{"compound": "Y2Ni2Sb", "space_group": "P4/mbm", "method": "r2SCAN meta-GGA", "electron occupation of the 5p subshell per antimony atom": 3.8, "centre of gravity of the occupied Sb 5p states with respect to the Fermi energy [eV]": -3.42}
{"compound": "monoclinic O6 Si2 Zr1", "space_group": "C2/c", "method": "r2SCAN meta-GGA", "average vibrational frequency of the zirconium atoms [cm-1]": 236, "average vibrational frequency of the silicon atoms [cm-1]": 591, "average vibrational frequency of the oxygen atoms [cm-1]": 512}
{"compound": "trigonal Ca1 Cl6 Na1 Tl1", "space_group": "P-31c", "method": "r2SCAN+rVV10", "electron occupation of the 6s subshell per thallium atom": 1.0, "occupied Tl 6s band centre relative to the VBM [eV]": -5.52, "electron occupation of the 6p subshell per thallium atom": 1.3, "electron occupation of the 3p subshell per chlorine atom": 5.6, "occupied Cl 3p band centre relative to the VBM [eV]": -1.08}
{"compound": "tetragonal Li1 Sb1 Sr1", "space_group": "P4/nmm", "method": "DFT (PBEsol)", "Hill-averaged shear modulus G_H [GPa]": 25.27, "E_Hill [GPa]": 61.49, "elastic modulus C11 [GPa]": 77.68, "elastic modulus C12 [GPa]": 14.38, "elastic modulus C13 [GPa]": 24.40}
{"compound": "cubic As1 Rh2", "space_group": "Fm-3m", "method": "r2SCAN meta-GGA", "mass per unit volume [g/cm³]": 10.11, "energy relative to competing phases [meV per atom]": -116, "cohesive energy of the solid [eV per atom]": 5.11, "DOS at E_F [per eV per atom]": 0.34}
{"compound": "glassy Ta2O5-HfO2-BaO (molar ratio 46:39.4:14.6)", "method": "r2SCAN with HSE06's shift", "remark": "a learned potential made the glass", "theoretical optical band gap E_g from the Tauc plot [eV]": 4.921, "RI at 633 nm": 2.050}
{"compound": "orthorhombic Hf2 N4 Zr1", "space_group": "Cmcm", "system": "temp. 600 K", "method": "r2SCAN meta-GGA", "wavenumber below which modes carry 50% of the heat in a polycrystal with 100 nm grains [cm-1]": 120, "wavenumber below which modes carry 90% of the heat in a polycrystal with 100 nm grains [cm-1]": 285}
{"compound": "monoclinic Np1 O6 Sr2 Y1", "space_group": "P2_1/c", "method": "r2SCAN meta-GGA", "cell volume per atom [A^3/atom]": 15.2}
{"compound": "LiInMo3O8", "space_group": "P3m1", "method": "HSE06 hybrid DFT", "clamped-ion dielectric permittivity ε(∞)": 5.80, "n": 2.41, "refractive index anisotropy (Δn)": 0.564, "sub-bandgap reflectance": 0.171, "high-frequency polarizability α_∞ [Å³ per formula unit]": 21.1}
{"compound": "NaCl3", "space_group": "Pnma", "method": "r2SCAN meta-GGA", "mass per unit volume [g/cm³]": 2.25}
{"compound": "monoclinic B1 Co1 H2 Na1 O9 P2", "space_group": "P2_1/c", "method": "r2SCAN+U", "Pugh's ductility index (B/G)": 1.92, "speed of sound (longitudinal) [km/s]": 6.07, "transverse acoustic velocity [km/s]": 3.37, "mean acoustic wave velocity [km/s]": 3.75, "T_D [K]": 508, "κ_L,min [W/(m·K)]": 1.5}
{"compound": "BaSrInNbO6", "space_group": "F-43m", "method": "r2SCAN meta-GGA", "n-type DOS effective mass [mₑ]": 7.8, "N_c at 300 K [cm⁻³]": 5.5e+20, "energy separation to the next conduction band [eV]": 0.00, "effective mass of holes [mₑ]": 2.1, "density of states effective mass of holes [mₑ]": 6.4, "valence-band effective DOS at 300 K [cm⁻³]": 4.1e+20}
{"compound": "hexagonal Fe3 Ge1 Zr2", "space_group": "P6_3/mmc", "method": "r2SCAN meta-GGA", "phonon cutoff frequency [cm-1]": 311, "phonon band center [cm-1]": 192, "θ_D (from mean phonon frequency) [K]": 367, "maximum phonon gap width Δω_max [cm-1]": 0, "phonon zero-point energy E_ZP [meV per atom]": 35.6, "mass-specific isochoric heat capacity at 298 K [J/(g K)]": 0.328}
{"compound": "ZnAl2O4 spinel", "space_group": "Fd-3m", "system": "Al vacancy", "method": "r2SCAN with HSE06 band edges", "unpaired-spin count for q = -2": 1, "unpaired-spin count for q = -3": 0.00}
{"compound": "B2 RhAl", "space_group": "Pm-3m", "system": "+1% (111) biaxial strain", "method": "optPBE-vdW", "lowest optical phonon frequency at Γ (imaginary shown as negative) [cm-1]": 251.8}
{"compound": "marcasite-type NiSb2(110) covered by monoclinic CoGe(001)", "method": "r2SCAN+rVV10", "minimum interfacial distance [Å]": 2.40}
{"compound": "orthorhombic Ga3 La2 Si1", "space_group": "Pmm2", "method": "r2SCAN meta-GGA", "average QTAIM atomic volume of La [Å³]": 23.9, "average QTAIM atomic volume of Ga [Å³]": 22.3, "average QTAIM atomic volume of Si [Å³]": 24.2}
{"compound": "orthorhombic Na2 Pt1 S2", "space_group": "Cmc2_1", "system": "holes", "method": "HSE06 + SOC", "maximum power factor per unit relaxation time (PF/τ) at 300 K [×10¹⁰ W/(m K² s)]": 32, "maximum power factor per unit relaxation time (PF/τ) at 600 K [×10¹⁰ W/(m K² s)]": 61, "maximum power factor per unit relaxation time (PF/τ) at 900 K [×10¹⁰ W/(m K² s)]": 76}
{"compound": "hexagonal C1 Cr1 Hf1", "space_group": "P-62m", "method": "r2SCAN meta-GGA", "local magnetic moment on Hf [μ_B]": -0.11, "local magnetic moment on Cr [μ_B]": 1.52}
{"compound": "Ba2InO3Br", "space_group": "P4/nmm", "system": "at 300 K", "method": "r2SCAN meta-GGA", "phonon thermal conductivity in the a direction inside one 100 nm grain [W/(m·K)]": 2.1, "single-grain lattice thermal conductivity κ_l (b axis, 100 nm grain) [W/(m·K)]": 2.1, "lattice thermal conductivity along the c axis within a single 100 nm grain [W/(m·K)]": 0.62}
{"compound": "cubic Co7 Ir1", "space_group": "Fm-3m", "method": "r2SCAN + SOC", "spin-only saturation magnetization μ₀M_s [T]": 1.81}
{"compound": "monoclinic C24H22Mn3N28", "space_group": "C2", "method": "r2SCAN+rVV10", "E above hull [meV per atom]": 297, "cohesive energy of the solid [eV per atom]": 4.87, "mass per unit volume [g/cm³]": 1.68}
{"compound": "C11H15NO4", "space_group": "P21", "method": "r2SCAN+rVV10", "average QTAIM atomic volume of C [Å³]": 9.2, "average QTAIM atomic volume of H [Å³]": 5.5, "average QTAIM atomic volume of O [Å³]": 16.2, "average QTAIM atomic volume of N [Å³]": 10.6}
{"compound": "triclinic Ca4 In2 Pd3 Pt1", "space_group": "P1", "method": "PET-OMAD-S (machine-learned potential)", "bulk modulus B_0 [GPa]": 66}
{"compound": "trigonal H6 Na2 O6 Pt1", "space_group": "P-3", "method": "r2SCAN+rVV10", "E_exf [meV/Å^2]": 35.1, "E_exf [meV per atom]": 67, "single-layer ionization energy (IE) [eV]": 5.19, "E_vac − E_CBM (monolayer) [eV]": 1.58}
{"compound": "rhombohedral F6 Mn1 Sr1", "space_group": "R-3", "method": "r2SCAN+U", "C15 [GPa]": -14.5}
{"compound": "orthorhombic C4 Ta1 Ti3", "space_group": "Cmmm", "method": "PET-OMat-S (machine-learned potential)", "Hill-averaged shear modulus G_H [GPa]": 179.8, "E_Hill [GPa]": 440.0, "isotropic Poisson ratio (VRH)": 0.224, "polycrystalline longitudinal sound velocity [km/s]": 8.269, "transverse sound velocity v_t of the polycrystalline aggregate [km/s]": 4.934, "elastic Debye temperature θ_D [K]": 743.2}
{"compound": "orthorhombic As1 In1 Se1", "space_group": "Pnma", "method": "a photodiode's simulation (drift-diffusion, with HSE06's gap and carriers and r2SCAN+rVV10's spectrum)", "bandwidth (BW) as a photodiode [GHz]": 28.04, "bandwidth × quantum efficiency [GHz]": 19.49, "photocurrent density at saturation [A/cm²]": 11347.4, "QE at 850 nm [%]": 70}
{"compound": "trigonal Ba1 Br8 In6", "space_group": "P-3", "method": "r2SCAN+rVV10", "E above hull [meV per atom]": 73, "cohesive energy of the solid [eV per atom]": 3.03, "mass per unit volume [g/cm³]": 4.94}
{"compound": "triclinic C2H10CeCl3O3", "space_group": "P-1", "method": "r2SCAN+rVV10", "E above hull [meV per atom]": 84, "cohesive energy of the solid [eV per atom]": 4.01, "mass per unit volume [g/cm³]": 2.42}
{"compound": "monoclinic Mo1 Na1 O6 Sr3", "space_group": "C2/c", "method": "r2SCAN+U", "NN Mo–O separation [Å]": 1.94, "NN Na–O separation [Å]": 2.36, "NN Sr–O separation [Å]": 2.50}
{"compound": "C12H11Cl2N5O2", "space_group": "P-1", "method": "HSE06 hybrid DFT", "theoretical direct gap E_g^dir [eV]": 3.96, "theoretical energy gap including spin-orbit interaction [eV]": 3.83}